Q: What does r²SCAN give for Hf4N3 (R3m, #160)?
A: The average partial charge on hafnium by Bader partitioning is 1.50 e and the average partial charge on nitrogen by Bader partitioning is -1.95 e.